First-principles data

At the r2SCAN level, CrSi2-type tantalum digermanide shows a superconducting gap Δ of 0.46 meV, a relative spread of SC gap values of 26 %, a London magnetic penetration depth of 65 nm, a coherence length ξ of 130 nm, an electronic specific heat coefficient γ including electron-phonon enhancement of 4.7 mJ/(K² mol of formula units) and an electronic density of states N(E_F) for both spin directions of 0.42 per eV per atom.